{"formula": "In2SnTe2", "sg": "C2/m", "case": "119Sn Mössbauer spectrum", "xc": "r2SCAN+rVV10", "Sn isomer shift relative to CaSnO3 or SnO2 [mm/s]": 3.27, "Sn quadrupole splitting [mm/s]": 0.86, "Vzz(Sn) [×10²¹ V/m²]": -10.4}
{"formula": "tetragonal SrIr2SnSb", "sg": "#129", "case": "119Sn Mössbauer spectroscopy", "xc": "r2SCAN", "Sn isomer shift relative to CaSnO3 or SnO2 [mm/s]": 1.57, "Sn quadrupole splitting [mm/s]": 0.74, "Vzz(Sn) [×10²¹ V/m²]": -8.92, "EFG asymmetry parameter η at the Sn site": 0.00}
{"formula": "monoclinic CuScSnSe3", "sg": "#12", "case": "119Sn Mössbauer spectroscopy", "xc": "r2SCAN", "Sn isomer shift relative to CaSnO3 or SnO2 [mm/s]": 3.87, "Sn quadrupole splitting [mm/s]": -0.55, "Vzz(Sn) [×10²¹ V/m²]": 6.50, "EFG asymmetry parameter η at the Sn site": 0.38}
{"formula": "LiAgSnCl6", "sg": "P-31c", "case": "119Sn Mössbauer spectrum", "xc": "r2SCAN", "Sn isomer shift relative to CaSnO3 or SnO2 [mm/s]": 0.76, "Sn quadrupole splitting [mm/s]": -0.04, "Vzz(Sn) [×10²¹ V/m²]": 0.45, "EFG asymmetry parameter η at the Sn site": 0.00}